First-principles data

At the DFT-HSE06 level, monoclinic Sc4InGaN6 (P2/m, #10) shows a unit cell volume (Z = 1) of 134.3 Å³ and a volume per atom of 11.19 Å³.
At the PET-OMat-S (machine-learned potential) level, Fe5B2Si (I4/mcm) shows a unit cell volume (32 atoms) of 310.1 Å³ and a volume per atom of 9.690 Å³.
According to vdW-DF3-opt2, L10 titanium monoaluminide has a unit cell volume (2 atoms) of 31.86 Å³.
According to DFT-r2SCAN, tetragonal Ta5Re2Pt2 (I4/mmm, #139) has a unit cell volume (18 atoms) of 299.3 Å³.
According to DFT-PBEsol, MgCd2Se3 (Imm2) has a unit cell volume (12 atoms) of 330.0 Å³ and a volume per atom of 27.50 Å³.
At the SevenNet-0 (machine-learned potential) level, orthorhombic KScHf2O6 (Imm2, #44) shows a unit cell volume of 258.5 Å³, a number of atoms in the cell of 20 and a volume per atom of 12.93 Å³.
According to PET-MAD-S 1.6 (machine-learned potential), moncheite (platinum ditelluride) (remark: doubtful: it relaxed to a cell whose proportions differ from the given one's by over 8%) has a unit cell volume (Z = 1) of 79.61 Å³.
According to DFT-r2SCAN, monoclinic Li2LuScO4 (P2/c, #13) has a unit cell volume (16 atoms) of 175.2 Å³ and a volume per atom of 10.95 Å³.
According to DFT-PBE, cubic LiIrAl2 (Fm-3m, #225) has a unit cell volume (Z = 4) of 221.8 Å³ and a volume per atom of 13.86 Å³.
At the DFT (LDA) level, rhombohedral germanium(II) sulfide (R3m, #160) shows a unit cell volume (hexagonal axes, Z = 3) of 113.3 Å³.
According to WC, cubic mercury(II) telluride (F-43m, #216) has a unit cell volume of 279.3 Å³ and a number of atoms in the cell of 8.
At the PBE+D3(BJ) level, FeOCl-type titanium nitride bromide shows a unit cell volume of 108.4 Å³, a number of atoms in the cell of 6 and a volume per atom of 18.07 Å³.